DFT results

CdAlSbTe in R3m, temperature: 300 by Boltzmann equation in PET-MAD, on a structure that the potential relaxed and DFT didn't -> off-diagonal share of the lattice thermal conductivity at 300 K in an MLIP-based BTE calculation 0.62 %, 4-phonon scattering normalised by total scattering for heat-transporting modes at 300 K (phonon Boltzmann equation, MLFF) 20.9 %, phonon mean-free-path at a normalised accumulated thermal conductivity of 0.5 at 300 K (Peierls–Boltzmann equation, ML interatomic potential) 62.9 nm, MLIP lattice thermal conductivity in the a direction at 300 K from the phonon BTE 8.79 W/(m K), phononic thermal conductivity κ_ph parallel to the crystallographic b axis at 300 K from the BTE with a machine learning potential (MLP) 8.79 W/(m K), lattice contribution to the c-axis thermal conductivity at 300 K from Boltzmann transport theory with a machine learning potential (MLP) 6.59 W/(m K)
CuHg₂InSe₄ in I-4, no. 82, temperature: 300 by Boltzmann equation in PET-MAD, on a structure that the potential relaxed and DFT didn't -> off-diagonal share of the lattice thermal conductivity at 300 K in an MLIP-based BTE calculation 12.11 %, 4-phonon scattering normalised by total scattering for heat-transporting modes at 300 K (phonon Boltzmann equation, MLFF) 34.8 %, phonon mean-free-path at a normalised accumulated thermal conductivity of 0.5 at 300 K (Peierls–Boltzmann equation, ML interatomic potential) 21.4 nm, MLIP lattice thermal conductivity in the a direction at 300 K from the phonon BTE 0.71 W/(m K), phononic thermal conductivity κ_ph parallel to the crystallographic b axis at 300 K from the BTE with a machine learning potential (MLP) 0.71 W/(m K), lattice contribution to the c-axis thermal conductivity at 300 K from Boltzmann transport theory with a machine learning potential (MLP) 0.82 W/(m K)
ZnBe₃Se₄ in I-42m, no. 121, temperature: 300 by Boltzmann equation in PET-MAD, on a structure that the potential relaxed and DFT didn't -> off-diagonal share of the lattice thermal conductivity at 300 K in an MLIP-based BTE calculation 0.39 %, 4-phonon scattering normalised by total scattering for heat-transporting modes at 300 K (phonon Boltzmann equation, MLFF) 5.7 %, phonon mean-free-path at a normalised accumulated thermal conductivity of 0.5 at 300 K (Peierls–Boltzmann equation, ML interatomic potential) 161.3 nm, MLIP lattice thermal conductivity in the a direction at 300 K from the phonon BTE 28.62 W/(m K), phononic thermal conductivity κ_ph parallel to the crystallographic b axis at 300 K from the BTE with a machine learning potential (MLP) 28.62 W/(m K), lattice contribution to the c-axis thermal conductivity at 300 K from Boltzmann transport theory with a machine learning potential (MLP) 25.02 W/(m K)
Cu₆HfO₈ in Fm-3m, no. 225, temperature: 300, grain: 50 by Boltzmann equation in PET-OMat, on a structure that the potential relaxed and DFT didn't -> off-diagonal share of the lattice thermal conductivity at 300 K in an MLIP-based BTE calculation 3.61 %, 4-phonon scattering normalised by total scattering for heat-transporting modes at 300 K (phonon Boltzmann equation, MLFF) 5.9 %, phonon mean-free-path at a normalised accumulated thermal conductivity of 0.5 at 300 K (Peierls–Boltzmann equation, ML interatomic potential) 61.2 nm, MLIP lattice thermal conductivity in the a direction at 300 K from the phonon BTE 8.40 W/(m K), phononic thermal conductivity κ_ph parallel to the crystallographic b axis at 300 K from the BTE with a machine learning potential (MLP) 8.40 W/(m K), lattice contribution to the c-axis thermal conductivity at 300 K from Boltzmann transport theory with a machine learning potential (MLP) 8.40 W/(m K)
AcSeS in Pnma, no. 62, temperature: 300 by Boltzmann equation in PET-MAD, on a structure that the potential relaxed and DFT didn't -> off-diagonal share of the lattice thermal conductivity at 300 K in an MLIP-based BTE calculation 11.71 %, 4-phonon scattering normalised by total scattering for heat-transporting modes at 300 K (phonon Boltzmann equation, MLFF) 9.8 %, phonon mean-free-path at a normalised accumulated thermal conductivity of 0.5 at 300 K (Peierls–Boltzmann equation, ML interatomic potential) 10.1 nm, MLIP lattice thermal conductivity in the a direction at 300 K from the phonon BTE 1.70 W/(m K), phononic thermal conductivity κ_ph parallel to the crystallographic b axis at 300 K from the BTE with a machine learning potential (MLP) 0.95 W/(m K), lattice contribution to the c-axis thermal conductivity at 300 K from Boltzmann transport theory with a machine learning potential (MLP) 1.58 W/(m K)
KGe₂VO₆ in Cmc2₁, no. 36, temperature: 300 by Boltzmann equation in PET-OMat, on a structure that the potential relaxed and DFT didn't -> off-diagonal share of the lattice thermal conductivity at 300 K in an MLIP-based BTE calculation 8.51 %, 4-phonon scattering normalised by total scattering for heat-transporting modes at 300 K (phonon Boltzmann equation, MLFF) 6.1 %, phonon mean-free-path at a normalised accumulated thermal conductivity of 0.5 at 300 K (Peierls–Boltzmann equation, ML interatomic potential) 10.4 nm, MLIP lattice thermal conductivity in the a direction at 300 K from the phonon BTE 7.55 W/(m K), phononic thermal conductivity κ_ph parallel to the crystallographic b axis at 300 K from the BTE with a machine learning potential (MLP) 6.58 W/(m K), lattice contribution to the c-axis thermal conductivity at 300 K from Boltzmann transport theory with a machine learning potential (MLP) 0.57 W/(m K)
Cu₂AlBS₄ in I-4, no. 82, temperature: 300 by Boltzmann equation in PET-MAD, on a structure that the potential relaxed and DFT didn't -> off-diagonal share of the lattice thermal conductivity at 300 K in an MLIP-based BTE calculation 3.00 %, 4-phonon scattering normalised by total scattering for heat-transporting modes at 300 K (phonon Boltzmann equation, MLFF) 14.0 %, phonon mean-free-path at a normalised accumulated thermal conductivity of 0.5 at 300 K (Peierls–Boltzmann equation, ML interatomic potential) 171.8 nm, MLIP lattice thermal conductivity in the a direction at 300 K from the phonon BTE 5.78 W/(m K), phononic thermal conductivity κ_ph parallel to the crystallographic b axis at 300 K from the BTE with a machine learning potential (MLP) 5.78 W/(m K), lattice contribution to the c-axis thermal conductivity at 300 K from Boltzmann transport theory with a machine learning potential (MLP) 6.62 W/(m K)
KVO₂ in R-3m, no. 166, temperature: 300 by Boltzmann equation in PET-OMat, on a structure that the potential relaxed and DFT didn't -> off-diagonal share of the lattice thermal conductivity at 300 K in an MLIP-based BTE calculation 6.17 %, 4-phonon scattering normalised by total scattering for heat-transporting modes at 300 K (phonon Boltzmann equation, MLFF) 7.1 %, phonon mean-free-path at a normalised accumulated thermal conductivity of 0.5 at 300 K (Peierls–Boltzmann equation, ML interatomic potential) 5.6 nm, MLIP lattice thermal conductivity in the a direction at 300 K from the phonon BTE 5.93 W/(m K), phononic thermal conductivity κ_ph parallel to the crystallographic b axis at 300 K from the BTE with a machine learning potential (MLP) 5.93 W/(m K), lattice contribution to the c-axis thermal conductivity at 300 K from Boltzmann transport theory with a machine learning potential (MLP) 4.69 W/(m K)